{"compound": "GdRh2In", "space_group": "I4/mmm", "method": "PBEsol+DMFT", "γ [mJ/(mol K²)]": 3.572}
{"compound": "CaMg2Au3", "space_group": "P4/mmm", "method": "r²SCAN", "ΔE_hull [meV atom⁻¹]": 23, "E_coh per atom [eV/atom]": 3.30, "N(EF) [per eV per atom]": 0.36, "band value of the electronic specific heat coefficient [mJ/(mol K²)]": 5.10, "mass density [g/cm3]": 9.67, "ΔHf (incl. SOC) [eV/atom]": -0.678}
{"compound": "HfZrB4", "space_group": "P6/mmm", "method": "PET-OMAD-S (machine-learned potential)", "entropy at 298.15 K [J/(mol K)]": 84.60}
{"compound": "ZrZnAl4", "space_group": "Cmmm", "method": "r²SCAN", "ΔE_hull [meV atom⁻¹]": 96, "E_coh per atom [eV/atom]": 3.84, "N(EF) [per eV per atom]": 0.41, "band value of the electronic specific heat coefficient [mJ/(mol K²)]": 5.88, "mass density [g/cm3]": 4.39}